Simulation summary

BrCs₃Sb₂Sn₂ [Fmmm]
functional: DFT (r2SCAN)
cell volume: 2991 Å³
number of formula units Z: 8

lanthanum manganese iron silicide LaMnFeSi₂ [P4/nmm]
functional: DFT (r2SCAN)
cell volume: 177.2 Å³
number of formula units Z: 2